Computed values

We ran HSE06 hybrid DFT on substitutional tin adjacent to substitutional nitrogen in diamond cubic Si (remark: shallow levels aren't counted) and found that its most positive stable charge state is 1 e and its lowest stable charge state is -1 e.